r²SCAN gives Ho₂Re₂C₃ (C2/m) a cell volume V (Z = 2) of 196.1 Å³.